Calculated properties

crystal	space group	method	remark	result
orthorhombic InTaS3I	No. 36	r2SCAN+rVV10	the magnetic order is undecided	max. atomic moment 0.32 Bohr magnetons; volume magnetization μ0M 0.05 T; absolute DOS spin polarization at EF 57 %
orthorhombic Ba2GeBr	No. 62	r2SCAN+rVV10	-	max. atomic moment 0.13 Bohr magnetons; volume magnetization μ0M 0.06 T; absolute DOS spin polarization at EF 32 %
cubic KMnFeF6	No. 216	r2SCAN+rVV10	-	max. atomic moment 4.09 Bohr magnetons; volume magnetization μ0M 0.00 T; energy gain of the FM state over the most stable alternative spin configuration -205 meV per magnetic atom
MnVF4	P21/c	r2SCAN+U	-	max. atomic moment 4.25 Bohr magnetons; volume magnetization μ0M 0.00 T; energy gain of the FM state over the most stable alternative spin configuration -9 meV per magnetic atom